r2SCAN+rVV10 run on IrSbS4 [C2/m] finished: in-plane effective electron mass m*_e,∥ = 0.48 m_e, electron DOS mass m_de = 0.70 m_e, effective density of states at the conduction band edge at room temperature = 1.5e+19 per cm³, CB1–CB2 separation = 0.75 eV, hole mass = 0.89 m_e, in-plane hole effective mass = 0.77 m_e
r2SCAN+rVV10 run on ZrMnS4 [P2/m] finished: in-plane effective electron mass m*_e,∥ = 0.78 m_e, electron DOS mass m_de = 2.7 m_e, effective density of states at the conduction band edge at room temperature = 1.1e+20 per cm³, energy separation to the next conduction band of the same spin = 0.23 eV, hole mass = 0.98 m_e, in-plane hole effective mass = 1.9 m_e
r2SCAN+rVV10 run on LiAuBr4 [P21/c] finished: in-plane effective electron mass m*_e,∥ = 1.2 m_e, electron DOS mass m_de = 1.3 m_e, effective density of states at the conduction band edge at room temperature = 3.9e+19 per cm³, CB1–CB2 separation = 0.51 eV, hole mass = 1.5 m_e, in-plane hole effective mass = 1.2 m_e
r2SCAN+rVV10 run on ReNaCl6 [C2/m] finished: in-plane effective electron mass m*_e,∥ = 7.4 m_e, electron DOS mass m_de = 9.8 m_e, effective density of states at the conduction band edge at room temperature = 7.6e+20 per cm³, energy separation to the next conduction band of the same spin = 0.70 eV, hole mass = 5.9 m_e, in-plane hole effective mass = 5.2 m_e
r2SCAN+rVV10 run on C12H18AgN5O3S [Pmn2_1] finished: in-plane effective electron mass m*_e,∥ = 3.8 m_e, electron DOS mass m_de = 8.6 m_e, effective density of states at the conduction band edge at room temperature = 6.4e+20 per cm³, CB1–CB2 separation = 0.00 eV, hole mass = 13 m_e, in-plane hole effective mass = 11 m_e
r2SCAN+rVV10 run on damaraite (Pb3O3HCl) finished: in-plane effective electron mass m*_e,∥ = 0.49 m_e, electron DOS mass m_de = 0.53 m_e, effective density of states at the conduction band edge at room temperature = 9.7e+18 per cm³, CB1–CB2 separation = 0.56 eV, hole mass = 2.4 m_e, in-plane hole effective mass = 5.1 m_e
r2SCAN+rVV10 run on HoO2H2Cl [P2_1/m] finished: in-plane effective electron mass m*_e,∥ = 1.1 m_e, electron DOS mass m_de = 1.0 m_e, effective density of states at the conduction band edge at room temperature = 2.6e+19 per cm³, CB1–CB2 separation = 0.79 eV, hole mass = 1.6 m_e, in-plane hole effective mass = 1.2 m_e
r2SCAN+rVV10 run on Sn2SeS3 [P-1] finished: in-plane effective electron mass m*_e,∥ = 0.34 m_e, electron DOS mass m_de = 0.65 m_e, effective density of states at the conduction band edge at room temperature = 1.3e+19 per cm³, CB1–CB2 separation = 0.00 eV, hole mass = 1.6 m_e, in-plane hole effective mass = 1.8 m_e